Within DFT (r2SCAN), orthorhombic RuScY2 (Pnma, no. 62) is found to have an Im ε_inter at ħω = 3 eV of 15 and an Im ε_inter at ħω = 5 eV of 5.3.